DFT results

r²SCAN run on tetragonal MgHf₂In (P4/mmm) finished: formation enthalpy = -0.10 eV per atom